{"compound": "Fe2CuAl", "space_group": "No. 139", "method": "r²SCAN", "product of resistivity and electron mean free path along the least favourable axis [×10⁻¹⁶ Ω m²]": 11.1, "current spin polarisation P [%]": 63}
{"compound": "TaSiAs(100) slab", "space_group": "No. 129", "system": "terminated by half a layer of TaSiAs over TaSiAs", "method": "r²SCAN", "Δz of surface Si (positive away from the slab center) [Å]": -0.04, "Δz of surface Ta (positive away from the slab center) [Å]": -0.27, "Δz of surface As (positive away from the slab center) [Å]": -0.08}
{"compound": "Ta3Hf2W3", "space_group": "Immm", "method": "HSE", "V/N [Å3/atom]": 18.1}
{"compound": "MgSc2SnO6", "space_group": "R3", "method": "GGA-PBEsol", "min. optical phonon freq. at Γ (imag. as negative) [1/cm]": 186.2, "mean high-frequency relative permittivity": 4.371, "directionally averaged long-wavelength refractive index": 2.091, "n_e − n_o": -0.059}
{"compound": "PdCu4In", "space_group": "No. 216", "method": "rVV10", "DOS within ~0.2 eV of E_F [states/eV per atom]": 0.320}
{"compound": "Ba2ZnN2 (101) on BiSe2 (10-1)", "method": "r2SCAN+rVV10", "interface separation energy [J m⁻²]": 1.31, "minimum interfacial distance [Å]": 2.17, "dipole-induced potential shift at the interface [eV]": -2.82}
{"compound": "Tl2TcF6", "space_group": "No. 164", "method": "r²SCAN", "hull distance [meV/atom]": 0.0, "atomisation energy per atom [eV per atom]": 4.08, "ρ [g/cm^3]": 6.95, "formation energy with SOC [eV per atom]": -2.288}
{"compound": "La2NHTe", "space_group": "I-4m2", "system": "at 600 K", "method": "r²SCAN", "lattice contribution to the thermal conductivity parallel to a [W m-1 K-1]": 3.2, "κ_L along b [W m-1 K-1]": 3.2, "phonon thermal conductivity parallel to c [W m-1 K-1]": 1.3}
{"compound": "Au2InTe3", "space_group": "No. 9", "method": "r2SCAN+rVV10", "phonon cutoff frequency [1/cm]": 172, "phonon band centre [1/cm]": 98, "Debye temperature Θ_D based on the mean phonon frequency ⟨ω⟩ [K]": 187, "width of the largest phonon bandgap [1/cm]": 22, "energy of zero-point lattice vibrations [meV/atom]": 18.2, "specific heat c_v at 298 K [J g⁻¹ K⁻¹]": 0.164}
{"compound": "InTi4S8", "space_group": "No. 166", "method": "r²SCAN", "DOS at the Fermi level [per eV per atom]": 0.32}
{"compound": "BeHg2Zn2Te5", "space_group": "No. 160", "method": "GGA-PBEsol", "min. optical phonon freq. at Γ (imag. as negative) [1/cm]": 18.72}
{"compound": "RuO2", "space_group": "P42/mnm", "system": "-0.75% biaxial strain in the (001) plane", "method": "GFN1-xTB (tight binding)", "min. optical phonon freq. at Γ (imag. as negative) [1/cm]": 155.3}
{"compound": "La2Ga2Te(0001) slab", "space_group": "No. 166", "system": "terminated by half a layer of Te over La", "method": "r2SCAN+rVV10", "WF [eV]": 4.64}
{"compound": "SrPtSnSi2", "space_group": "I4mm", "method": "r²SCAN", "theoretical band gap [eV]": 0.00}
{"compound": "zircon (ZrSiO4)", "system": "N-on-O substitution neighboring a P-on-Si substitution (NO–PSi)", "method": "PBE0", "remark": "N_O–P_Si(+6) may not be converged; N_O–P_Si(+5) may not be converged; the host may rearrange around N_O–P_Si(+5)", "(5+/6+) thermodynamic transition level above the valence band edge [eV]": 0.80}
{"compound": "NbRhPt14", "space_group": "No. 123", "method": "r²SCAN", "Rh local moment [μB]": 0.35}
{"compound": "VTa", "space_group": "No. 129", "system": "keeping the VW lattice", "method": "GGA-PBEsol", "electron-phonon resistivity at 300 K [micro-ohm cm]": 20.0}
{"compound": "KBr3 (potassium tribromide)", "space_group": "No. 166", "system": "Te-on-Br substitution (TeBr) (2-fold site), on 1 of 24 sublattice sites", "method": "r2SCAN+rVV10", "ΔE_sub [eV]": 1.10}
{"compound": "MgMnF5", "space_group": "P-1", "system": "(011) surface", "method": "r2SCAN+rVV10", "surface semilocal EA [eV]": 6.06, "surface semilocal ionization energy [eV]": 7.26}
{"compound": "Fe6IrSi", "space_group": "P4/mmm", "method": "r²SCAN", "net magnetization [μB per atom]": 2.09}
{"compound": "Cu4CdZnO8", "space_group": "No. 13", "method": "HSE", "theoretical minimum direct band gap [eV]": 1.81}
{"compound": "ZrFeCo", "space_group": "No. 74", "method": "r²SCAN", "L* value": 81, "redness (a*)": -2, "color parameter b*": 3, "C* value in CIELAB color space": 3}
{"compound": "RaAuSeF", "space_group": "P4/nmm", "system": "-1.5% biaxial strain in the (110) plane", "method": "B1WC", "theoretical band gap [eV]": 1.10}
{"compound": "Sr3SSe2", "space_group": "P-3m1", "system": "neutral S interstitial, 24-atom cell, from the pure elements", "method": "HSE", "defect formation energy [eV]": 1.35}